First-principles data

rVV10 predicts that Au4H4SeS3 (space group Cm) (remark: doubtful: the cell and its end members may not have kept one structure) has a ΔH_mix relative to AuHS (Aem2) and AuHSe (Aem2) of 2.572 meV per atom.